First-principles data

mercury(II) molybdate (No. 15) | DFT (r2SCAN) | bulk modulus B: 72 GPa
α-V2O5 (Pmmn) | r2SCAN+rVV10 | bulk modulus B: 79 GPa [experimental value: bulk modulus 50 GPa]
magnesium hafnate (No. 62) | DFT (r2SCAN) | bulk modulus B: 180 GPa
AgHg2BTe4 (I-4) | PET-OMat-S (machine-learned potential) | bulk modulus B: 42 GPa
Ga₂CuMg₆ (No. 189) | hybrid DFT (HSE06) | bulk modulus B: 50 GPa
Nb₄B₃C₂ (No. 63) | DFT (r2SCAN) | bulk modulus B: 295 GPa
InCa (No. 221) | DFT-PBEsol | bulk modulus B: 38 GPa
Ni₄GeVO₈ (No. 119) | r2SCAN+U | bulk modulus B: 203 GPa
PbCs₂Cl₄Br₂ (No. 139) | DFT (LDA) | bulk modulus B: 20 GPa
Cu₂MgLaGe₂ (No. 164) | DFT (r2SCAN) | bulk modulus B: 90 GPa
V₂BaO₅ (No. 59) | r2SCAN+U | bulk modulus B: 69 GPa
SnFe₂CdO₆ (No. 57) | r2SCAN+U | bulk modulus B: 181 GPa